Pd3In2As (Cmcm) was studied in r2SCAN, where its average Bader volume per Pd atom equals 19.0 Å³, its average Bader volume per In atom equals 19.3 Å³ and its average Bader volume per As atom equals 17.5 Å³. Within r2SCAN, tetragonal IrLa8Rh5 (I-4) is found to have an average Bader volume per La atom of 23.2 Å³, an average Bader volume per Rh atom of 29.3 Å³ and an average Bader volume per Ir atom of 31.3 Å³. Within r2SCAN, tetragonal AlGeHf4 (P4/mcc) is found to have an average Bader volume per Hf atom of 18.9 Å³, an average Bader volume per Al atom of 20.9 Å³ and an average Bader volume per Ge atom of 21.8 Å³. monoclinic LaRuZn3 (P2_1/m) was studied in r2SCAN, where its average Bader volume per La atom equals 21.1 Å³, its average Bader volume per Ru atom equals 21.2 Å³ and its average Bader volume per Zn atom equals 15.8 Å³. monoclinic CaOS2V (C2/m) was studied in r2SCAN, where its average Bader volume per Ca atom equals 12.1 Å³, its average Bader volume per V atom equals 8.7 Å³, its average Bader volume per O atom equals 13.1 Å³ and its average Bader volume per S atom equals 23.5 Å³. Within r2SCAN, cubic Ca2H6NaTc (Fm-3m) is found to have an average Bader volume per Na atom of 7.7 Å³, an average Bader volume per Ca atom of 13.9 Å³, an average Bader volume per Tc atom of 18.6 Å³ and an average Bader volume per H atom of 8.9 Å³. Within r2SCAN, monoclinic BiGe2Pd8 (C2/m) is found to have an average Bader volume per Pd atom of 16.5 Å³, an average Bader volume per Ge atom of 12.2 Å³ and an average Bader volume per Bi atom of 20.7 Å³. orthorhombic InF3 (indium(III) fluoride) (Pnma) was studied in r2SCAN, where its average Bader volume per In atom equals 10.4 Å³ and its average Bader volume per F atom equals 11.8 Å³. Within r2SCAN, tetragonal AsO6Pd2 (P4_2/mnm) is found to have an average Bader volume per Pd atom of 11.2 Å³, an average Bader volume per As atom of 6.6 Å³ and an average Bader volume per O atom of 10.8 Å³. Within r2SCAN, tetragonal Cu2HfY (P4/mmm) is found to have an average Bader volume per Y atom of 16.8 Å³, an average Bader volume per Hf atom of 15.2 Å³ and an average Bader volume per Cu atom of 21.4 Å³. monoclinic Ca2CdCl8Pb (P2/m) was studied in r2SCAN+rVV10, where its average Bader volume per Ca atom equals 13.3 Å³, its average Bader volume per Pb atom equals 24.1 Å³, its average Bader volume per Cd atom equals 15.9 Å³ and its average Bader volume per Cl atom equals 32.7 Å³. Within r2SCAN+rVV10, tetragonal KSe4Tl2V (I-42m) is found to have an average Bader volume per K atom of 21.0 Å³, an average Bader volume per Tl atom of 30.2 Å³, an average Bader volume per V atom of 10.9 Å³ and an average Bader volume per Se atom of 35.1 Å³. Within r2SCAN, rhombohedral AlCuNiY (R3m) is found to have an average Bader volume per Y atom of 16.0 Å³, an average Bader volume per Ni atom of 22.0 Å³, an average Bader volume per Cu atom of 20.2 Å³ and an average Bader volume per Al atom of 10.5 Å³. monoclinic CuZn4 (Cm) was studied in r2SCAN, where its average Bader volume per Cu atom equals 14.1 Å³ and its average Bader volume per Zn atom equals 14.4 Å³. Within r2SCAN, Cs2NaMn(CN)6 (P21/c) is found to have an average Bader volume per Cs atom of 40.0 Å³, an average Bader volume per Na atom of 8.6 Å³, an average Bader volume per Mn atom of 7.9 Å³, an average Bader volume per C atom of 11.7 Å³ and an average Bader volume per N atom of 23.8 Å³. hexagonal Co3ErGa2 (P6/mmm) was studied in r2SCAN, where its average Bader volume per Er atom equals 15.4 Å³, its average Bader volume per Co atom equals 14.0 Å³ and its average Bader volume per Ga atom equals 15.0 Å³.